DFT results

PBEsol run on HfTi₃Zn₂ (P-3m1) (remark: doubtful; another spin order may be lower) finished: total magnetic moment per formula unit = 0.86 μB
r²SCAN run on C₂CdMgO₆ (P-1) finished: total magnetic moment per formula unit = 0.00 μB
r2SCAN+U+rVV10 run on Br₆CsNiSc (P312) finished: total magnetic moment per formula unit = 2.00 μB
r²SCAN run on B₆RuYb₂ (Pbam) finished: total magnetic moment per formula unit = 0.00 μB